First-principles data

Within r2SCAN+rVV10 with independent particles and HSE06's gap, where absorption reaches 1 per μm, BSeCl (space group #38) is found to have a photon energy at which absorption reaches 1 per μm of 2.74 eV. Ra2AgO3 (space group #12) was studied in r2SCAN with independent particles and r2SCAN's gap, where absorption reaches 1 per μm (remark: by direct transitions alone, 0.11 eV above the indirect gap), where its photon energy at which absorption reaches 1 per μm equals 0.76 eV. Mo3Se2S4 (space group #38) was studied in r2SCAN+rVV10 with independent particles and HSE06's gap, where absorption reaches 1 per μm (remark: by direct transitions alone, 0.26 eV above the indirect gap), where its photon energy at which absorption reaches 1 per μm equals 2.05 eV. Within r2SCAN+rVV10 with independent particles and HSE06's gap, where absorption reaches 1 per μm, 3R-GaCuO2 (remark: by direct transitions alone, 1.93 eV above the indirect gap) is found to have a photon energy at which absorption reaches 1 per μm of 4.43 eV. Within r2SCAN with independent particles and HSE06's gap, where absorption reaches 1 per μm, ZnSn4O8B2 (space group #81) (remark: by direct transitions alone, 0.35 eV above the indirect gap) is found to have a photon energy at which absorption reaches 1 per μm of 3.21 eV. YTeCl (space group #129) (gap: HSE06, wavelength: 589, thickness: 500) was studied in r2SCAN with independent particles and HSE06's gap, where absorption reaches 1 per μm (remark: 0.32 eV above the gap), where its photon energy at which absorption reaches 1 per μm equals 1.56 eV. Within r2SCAN with independent particles and HSE06's gap, where absorption reaches 1 per μm, NbRhO4 (space group #2) (gap: HSE06, wavelength: 589, thickness: 500) (remark: by direct transitions alone, 0.15 eV above the indirect gap) is found to have a photon energy at which absorption reaches 1 per μm of 1.78 eV. Within r2SCAN+U with independent particles and HSE06's gap, where absorption reaches 1 per μm, Ca5Mn4O10 (space group C2) (gap: HSE06, wavelength: 589, thickness: 500) (remark: by direct transitions alone, 0.03 eV above the indirect gap) is found to have a photon energy at which absorption reaches 1 per μm of 2.42 eV. W2O5Cl2 (space group #12) was studied in an independent-particle absorption spectrum (r2SCAN+D4, shifted to HSE06's gap) (remark: by direct transitions alone, 0.14 eV above the indirect gap), where its photon energy at which absorption reaches 1 per μm equals 3.36 eV. BaGeO3 (space group #2) (gap: HSE06, wavelength: 589, thickness: 500) was studied in r2SCAN+rVV10 with independent particles and HSE06's gap, where absorption reaches 1 per μm (remark: 0.31 eV above the gap), where its photon energy at which absorption reaches 1 per μm equals 5.49 eV. Within r2SCAN+rVV10 with independent particles and HSE06's gap, where absorption reaches 1 per μm, Rb2Te2 (space group #55) (gap: HSE06, wavelength: 500, thickness: 500) (remark: by direct transitions alone, 0.59 eV above the indirect gap) is found to have a photon energy at which absorption reaches 1 per μm of 2.23 eV. LaAgCdP2 (space group P3m1) (gap: HSE06, wavelength: 589, thickness: 500) was studied in r2SCAN+rVV10 with independent particles and HSE06's gap, where absorption reaches 1 per μm (remark: by direct transitions alone, 0.50 eV above the indirect gap), where its photon energy at which absorption reaches 1 per μm equals 1.65 eV. Within r2SCAN+rVV10 with independent particles and G0W0's gap, where absorption reaches 1 per μm, KReP2 (space group P63/mmc) (remark: by direct transitions alone, 0.09 eV above the indirect gap) is found to have a photon energy at which absorption reaches 1 per μm of 1.14 eV. Within r2SCAN+rVV10 with independent particles and r2SCAN+rVV10's gap, where absorption reaches 1 per μm, Cd2SeBr2 (space group R-3m) (remark: by direct transitions alone, 0.36 eV above the indirect gap) is found to have a photon energy at which absorption reaches 1 per μm of 2.05 eV. CsMoO6As (space group #70) was studied in r2SCAN with independent particles and HSE06's gap, where absorption reaches 1 per μm, where its photon energy at which absorption reaches 1 per μm equals 4.45 eV. Within r2SCAN with independent particles and HSE06's gap, where absorption reaches 1 per μm, NbOBr2 (space group #2) (gap: HSE06, wavelength: 589, thickness: 500) (remark: by direct transitions alone, 0.32 eV above the indirect gap) is found to have a photon energy at which absorption reaches 1 per μm of 2.01 eV. Within r2SCAN+rVV10 with independent particles and G0W0's gap, where absorption reaches 1 per μm, ZrInCl4F (space group #12) (remark: by direct transitions alone, 0.40 eV above the indirect gap) is found to have a photon energy at which absorption reaches 1 per μm of 4.85 eV. GaSF (space group P-6m2) (gap: HSE06, wavelength: 589, thickness: 500) was studied in PBE with independent particles and HSE06's gap, where absorption reaches 1 per μm, where its photon energy at which absorption reaches 1 per μm equals 1.79 eV. NbS2Cl2 (space group #12) was studied in r2SCAN+rVV10 with independent particles and HSE06's gap, where absorption reaches 1 per μm (remark: 0.48 eV above the gap), where its photon energy at which absorption reaches 1 per μm equals 2.88 eV. MoMgO4 (space group #113) (gap: HSE06, wavelength: 589, thickness: 500) was studied in r2SCAN with independent particles and HSE06's gap, where absorption reaches 1 per μm, where its photon energy at which absorption reaches 1 per μm equals 3.51 eV. HeAlF3 (space group #221) (gap: HSE06, wavelength: 157, thickness: 500) was studied in r2SCAN+rVV10 with independent particles and HSE06's gap, where absorption reaches 1 per μm (remark: by direct transitions alone, 0.83 eV above the indirect gap), where its photon energy at which absorption reaches 1 per μm equals 12.08 eV. Within r2SCAN+rVV10 with independent particles and HSE06's gap, where absorption reaches 1 per μm, tetragonal GaAgS2 is found to have a photon energy at which absorption reaches 1 per μm of 2.42 eV. Within r2SCAN with independent particles and HSE06's gap, where absorption reaches 1 per μm, BaN3Cl (space group #11) (gap: HSE06, wavelength: 589, thickness: 500) (remark: by direct transitions alone, 0.18 eV above the indirect gap) is found to have a photon energy at which absorption reaches 1 per μm of 5.54 eV. Within an independent-particle absorption spectrum (r2SCAN, shifted to HSE06's gap), TiZrO4 (space group #141) is found to have a photon energy at which absorption reaches 1 per μm of 5.56 eV, an electronic permittivity by independent particles of 4.41, a long-wave birefringence by independent particles of 0.135, a long-wave refractive index by independent particles of 2.10, a birefringence at 589 nm, if that lies below the direct gap of 0.145 and a refractive index at 589 nm, if that lies below the direct gap of 2.15. In experiments on TiZrO4 (Pbcn), the refractive index is 2.2 (film, at 500 nm). Within r2SCAN with independent particles and rev-vdW-DF2's gap, where absorption reaches 1 per μm, AuCN (space group #183) (remark: by direct transitions alone, 0.38 eV above the indirect gap) is found to have a photon energy at which absorption reaches 1 per μm of 1.44 eV. VCoLiSiO6 (space group #5) (gap: HSE06, wavelength: 589, thickness: 500) was studied in r2SCAN+U with independent particles and HSE06's gap, where absorption reaches 1 per μm (remark: by direct transitions alone, 0.06 eV above the indirect gap), where its photon energy at which absorption reaches 1 per μm equals 3.30 eV. B2S3 (space group #8) was studied in r2SCAN with independent particles and HSE06's gap, where absorption reaches 1 per μm (remark: by direct transitions alone, 0.13 eV above the indirect gap), where its photon energy at which absorption reaches 1 per μm equals 3.58 eV. Mn3YLa2P3O3 (space group #59) (gap: own, wavelength: 589, thickness: 500) was studied in r2SCAN with independent particles and r2SCAN's gap, where absorption reaches 1 per μm (remark: by direct transitions alone, 0.34 eV above the indirect gap), where its photon energy at which absorption reaches 1 per μm equals 1.20 eV. Within r2SCAN with independent particles and HSE06's gap, where absorption reaches 1 per μm, Sb4O5Br2 (space group P21/c) (remark: by direct transitions alone, 0.52 eV above the indirect gap) is found to have a photon energy at which absorption reaches 1 per μm of 3.77 eV. GaAsO4 (space group #113) (gap: HSE06, wavelength: 589, thickness: 500) was studied in r2SCAN+rVV10 with independent particles and HSE06's gap, where absorption reaches 1 per μm, where its photon energy at which absorption reaches 1 per μm equals 3.61 eV. Zn2GeMo2O8 (space group #185) was studied in r2SCAN with independent particles and HSE06's gap, where absorption reaches 1 per μm (remark: by direct transitions alone, 0.06 eV above the indirect gap), where its photon energy at which absorption reaches 1 per μm equals 3.07 eV. β-In2Se3 (space group R-3m) was studied in r2SCAN+rVV10 with independent particles and r2SCAN+rVV10's gap, where absorption reaches 1 per μm (remark: by direct transitions alone, 0.62 eV above the indirect gap), where its photon energy at which absorption reaches 1 per μm equals 0.89 eV.